{"formula": "BaMg2As2O8", "sg": "R-3, No. 148", "xc": "HSE06+BSE", "binding energy of the first direct exciton [eV]": 0.922, "BSE refractive index at 589 nm": 1.812}
{"formula": "CePd6Cd intermetallic", "sg": "P4/mmm, No. 123", "xc": "r2SCAN meta-GGA", "C_abs/V of a small sphere in water (400–700 nm) [μm²/μm³]": 10, "C_abs/V of a small sphere in water (700–1350 nm) [μm²/μm³]": 4.3}